Calculated properties

According to r2SCAN, Cu1 S3 Sc1 Sr1 (space group Cmcm) has an energy above hull of 0.0 meV/atom, a cohesive energy of 4.96 eV/atom and a density of 4.03 g/cm³.